{"formula": "YTiAs", "sg": "P4/nmm, No. 129", "xc": "r²SCAN", "Fermi-level DOS projected onto Y 4d orbitals (per eV per Y atom)": 0.62, "Fermi-level DOS projected onto Ti 3d orbitals (per eV per Ti atom)": 0.86, "Fermi-level DOS projected onto As 4s orbitals (per eV per As atom)": 0.005, "Fermi-level DOS projected onto As 4p orbitals (per eV per As atom)": 0.036}
{"formula": "ZrTi5Ru6", "sg": "Immm", "xc": "r²SCAN", "Fermi-level DOS projected onto Zr 4d orbitals (per eV per Zr atom)": 0.16, "Fermi-level DOS projected onto Ti 3d orbitals (per eV per Ti atom)": 0.22, "Fermi-level DOS projected onto Ru 4d orbitals (per eV per Ru atom)": 0.12}
{"formula": "Rb2CdU2Se6", "sg": "C2/m, No. 12", "xc": "r²SCAN+rVV10", "Fermi-level DOS projected onto Cd 4d orbitals (per eV per Cd atom)": 0.001, "Fermi-level DOS projected onto U 6d orbitals (per eV per U atom)": 0.064, "Fermi-level DOS projected onto U 5f orbitals (per eV per U atom)": 1.04, "Fermi-level DOS projected onto Se 4p orbitals (per eV per Se atom)": 0.050}
{"formula": "V6Si5", "sg": "Ibam, No. 72", "xc": "r²SCAN", "Fermi-level DOS projected onto V 3d orbitals (per eV per V atom)": 1.00, "Fermi-level DOS projected onto Si 3p orbitals (per eV per Si atom)": 0.063}
{"formula": "MgTiZnIn", "sg": "Pmmm, No. 47", "xc": "r²SCAN", "Fermi-level DOS projected onto Ti 3d orbitals (per eV per Ti atom)": 0.85, "Fermi-level DOS projected onto Zn 3d orbitals (per eV per Zn atom)": 0.007, "Fermi-level DOS projected onto In 5s orbitals (per eV per In atom)": 0.007, "Fermi-level DOS projected onto In 5p orbitals (per eV per In atom)": 0.21}
{"formula": "Pd8SnGe2", "sg": "C2/m, No. 12", "xc": "r²SCAN", "Fermi-level DOS projected onto Pd 4d orbitals (per eV per Pd atom)": 0.26, "Fermi-level DOS projected onto Sn 5s orbitals (per eV per Sn atom)": 0.065, "Fermi-level DOS projected onto Sn 5p orbitals (per eV per Sn atom)": 0.41, "Fermi-level DOS projected onto Ge 4s orbitals (per eV per Ge atom)": 0.086, "Fermi-level DOS projected onto Ge 4p orbitals (per eV per Ge atom)": 0.39}
{"formula": "LaIr2Zn2", "sg": "P4/mmm, No. 123", "xc": "r²SCAN", "Fermi-level DOS projected onto La 5d orbitals (per eV per La atom)": 0.40, "Fermi-level DOS projected onto La 4f orbitals (per eV per La atom)": 0.043, "Fermi-level DOS projected onto Ir 5d orbitals (per eV per Ir atom)": 0.57, "Fermi-level DOS projected onto Zn 3d orbitals (per eV per Zn atom)": 0.017}
{"formula": "Sr3AlSn2", "sg": "Pnma", "xc": "r²SCAN", "Fermi-level DOS projected onto Sr 4d orbitals (per eV per Sr atom)": 0.16, "Fermi-level DOS projected onto Al 3p orbitals (per eV per Al atom)": 0.13, "Fermi-level DOS projected onto Sn 5s orbitals (per eV per Sn atom)": 0.009, "Fermi-level DOS projected onto Sn 5p orbitals (per eV per Sn atom)": 0.19}